DFT results

Crystal, Space group, System, Functional, Remark, Result
BeAg2SiSe4, "I-4, #82", -, DFT (r2SCAN), -, centroid of the Ag-projected phonon DOS 73 cm^-1; centroid of the Be-projected phonon DOS 435 cm^-1; centroid of the Si-projected phonon DOS 356 cm^-1; centroid of the Se-projected phonon DOS 154 cm^-1
NaCaLuH6, P-6, at 5 GPa, DFT (r2SCAN), -, theoretical band gap E_g 3.61 eV
Zn2HgMg2Se5, "Cmc21, #36", temperature: 300, r²SCAN+rVV10, -, "maximum directional lattice thermal conductivity at room temperature from the Boltzmann transport equation with r2SCAN 2.68 W m⁻¹ K⁻¹; r2SCAN-BTE orientationally averaged lattice thermal conductivity at room temperature in the isotopically pure limit 1.95 W m⁻¹ K⁻¹; four-phonon (4ph) share of scattering among the phonons responsible for heat transport at room temperature from the Peierls–Boltzmann equation in r2SCAN 19.2 %; MFP below which phonons contribute 50% of κ_lat at room temperature (r²SCAN, BTE) 20.7 nm; κ_L along a at room temperature (BTE, r2SCAN) 1.36 W m⁻¹ K⁻¹; lattice thermal conductivity along the b axis at room temperature (BTE, r2SCAN) 1.68 W m⁻¹ K⁻¹"
Pt2AcSr, "Amm2, #38", -, DFT (r2SCAN), -, theoretical band gap E_g 0.00 eV
Y6P5As, C2/m, "neutral P vacancy (site 1 of 3), 36-atom cell", DFT (r2SCAN), -, DOS near E_F (about ±0.4 eV) 0.179 states/eV per atom
Hf3GeO8, "P-43m, #215", "H_i, under the most favorable growth conditions for the defect", r²SCAN with HSE06 band edges, -, energy of defect formation with the Fermi level at the gap centre 1.13 eV
Mn3FePt4, P4/mmm, -, DFT (r2SCAN), not the ground state, net magnetization 2.16 μ_B/atom
alpha-quartz GeO2, "P3121, #152", V_Ge, DFT (r2SCAN), v_Ge(-4) may not be converged; v_Ge can rearrange into a lower defect, E(-2/-4) - E_VBM 3.57 eV
Mn2NaFr3Cl8, "P-3m1, #164", -, hybrid DFT (HSE06), -, maximum absolute local magnetic moment on Mn (atomic-sphere integration) 4.29 μ_B
Ra6Ru3O12Cl2, P-3m1, -, DFT (r2SCAN), -, principal component of the electric field gradient at the chlorine site -0.59 ×10²¹ V/m²; Cl quadrupolar asymmetry parameter η_Q 0.00; unsigned quadrupole coupling constant (QCC) of Cl 1.17 MHz; highest pure quadrupole resonance frequency of chlorine 0.583 MHz
rock-salt InAs, Fm-3m, "Ag substituting for In, 1 in 16", DFT (r2SCAN), doubtful, substitution energy E_sub 0.86 eV
Mn2O5P, "Pnnm, #58", -, r²SCAN+U shifted to the HSE06 gap, -, long-wavelength refractive index 1.95; electronic part of the relative permittivity (ε_el) 3.79; refractive index at a wavelength of 589 nm 2.06; Δn(λ → ∞) 0.377; optical anisotropy Δn (589 nm) 0.525; direct absorption onset at α = 1 μm⁻¹ 1.78 eV
AlMn3Zr2, "C2/m, #12", -, r²SCAN+SOC, -, orbital magnetic moment of zirconium with spins along [0.36 −0.09 1] -0.005 μ_B
Mo3WSe2S6, "P-6m2, #187", -, DFT (r2SCAN), signs depend on the cell's orientation, nonlinear optical coefficient d22 -1.88 pm/V
In6Te5S, "Cm, #8", -, PET-OMAD-S+D3(BJ) (machine-learned potential), -, formation enthalpy -0.26 eV/atom
Cd4SeS3, "Pmn21, #31", electron carriers, HSE06+SOC, -, "Seebeck coefficient (1e+18 cm⁻³ doping, 300 K) -260 μV/K; Seebeck coefficient (1e+19 cm⁻³ doping, 300 K) -98 μV/K; Seebeck coefficient (1e+20 cm⁻³ doping, 300 K) -26 μV/K"
Ag2BiSbSe4, Imma, "Bi on Sb's site, in the growth that favours it most", r²SCAN with HSE06 band edges, "Its formation energy is below zero at every Fermi level, so either the crystal takes up this defect in bulk, or a competing phase that would limit it isn't listed", formation energy in the 0 charge state with the Fermi level at the valence band maximum -0.13 eV
K5RbTe3, "C2/c, #15", -, r²SCAN+rVV10, -, theoretical direct gap E_g^dir 2.43 eV; theoretical band gap with SOC 2.27 eV
CoLiGeO4, "Imma, #74", -, r²SCAN+U, -, O 2p orbital occupancy per atom 5.0; VBM-referenced center of mass of the occupied O 2p partial DOS -2.88 eV
Mo2InCuO8, "C2/c, #15", electron carriers, HSE06+SOC, -, "Seebeck coefficient (1e+18 cm⁻³ doping, 300 K) -626 μV/K; Seebeck coefficient (1e+19 cm⁻³ doping, 300 K) -428 μV/K; Seebeck coefficient (1e+20 cm⁻³ doping, 300 K) -234 μV/K; Seebeck coefficient (1e+21 cm⁻³ doping, 300 K) -74 μV/K"
GaPt2TiSr, "I-4m2, #119", -1% equibiaxial strain in (001), DFT (r2SCAN), -, unit cell dimension a 4.127 Å; cell length c 11.70 Å; crystal density 9.925 g/cm³; average nearest-neighbour interatomic distance 2.713 Å; minimum first-shell distance around Ga 2.586 Å; first-shell Ga bond distance (max.) 2.586 Å
VCs3S4, "Pnma, #62", -, r²SCAN+rVV10, -, Cs 5p orbital occupancy per atom 6.0; VBM-referenced center of mass of the occupied Cs 5p partial DOS -7.44 eV; V 3d orbital occupancy per atom 3.7; VBM-referenced center of mass of the occupied V 3d partial DOS -1.90 eV; S 3p orbital occupancy per atom 4.9; VBM-referenced center of mass of the occupied S 3p partial DOS -1.31 eV
SnOsNb, "F-43m, #216", -, isotropic Eliashberg theory in r²SCAN, -, superconducting transition temperature from isotropic Eliashberg theory 11.9 K
RbSrVBr6, P-31c, -, r²SCAN+U+rVV10, -, shortest V–Br distance 2.56 Å; shortest Sr–Br distance 3.03 Å; shortest Rb–Br distance 3.34 Å